Computed values

Ba2MnGa2O6 (R-3m), at 5 GPa / HSE06 / calculated band gap: 0.68 eV
Ba2Cu2Ga (R-3m) / r²SCAN+rVV10 / calculated band gap: 0.00 eV
MnFe2IrB2 (I41md), (110) surface / r²SCAN / surface energy: 2.23 J/m2
CrP2O6 (C2/c) / r²SCAN+U (remark: elastically unstable) / density: 3.24 g/cm³
Mg3Ag4Al4 (Immm) / r²SCAN / shear modulus: 24.2 GPa / Young's modulus: 65.5 GPa / Poisson ratio: 0.35 / density: 4.88 g/cm³ / hydrostatic bulk modulus: 74.8 GPa / universal anisotropy index: 0.89
LiUI4Cl2 (C2) / HSE06 / calculated least direct gap: 1.75 eV
CaLa2CoO6 (P-1) / r²SCAN+U shifted to the HSE06 gap / refractive index at 589 nm (at 33° from c): 2.32 / refractive index at 589 nm (at 58° from c): 2.38 / refractive index at 589 nm (at 56° from a): 2.39
InGa3As3Sb (Pm), neutral antimony-on-arsenic antisite (next to 3 Ga and 1 In), 32-atom cell, from the pure elements / PBEsol / formation energy: 0.30 eV